First-principles data

## alpha-PbO (space group P4/nmm, tetragonal)
the study of doping limits (r²SCAN+rVV10, against HSE06's band edges) results
n-type Fermi-level limit below EC: -0.58 eV
p-type Fermi-level pinning energy above the valence-band maximum: 0.03 eV

## Ca₂Si₅N₈ (space group Cc, monoclinic)
the study of doping limits (r²SCAN+rVV10, against HSE06's band edges) results
n-type Fermi-level limit below EC: 0.61 eV
p-type Fermi-level pinning energy above the valence-band maximum: 0.95 eV